DFT results

| formula | symmetry | system | method | remark | calculated band gap [eV] |
|---|---|---|---|---|---|
| LiHo2Pt3 | C2/m | - | DFT-r2SCAN | 4f levels left out | 0.00 |
| In6P3AsSb2 | P3m1 | +1% uniaxial strain along [0001] | M06-HF | - | 4.15 |
| rhombohedral Y3Rh2Sb3 | R3m, no. 160 | - | DFT-r2SCAN | - | 0.00 |
| tetragonal SrMgRh2N2 | P4/mmm, no. 123 | - | AM05 | - | 0.00 |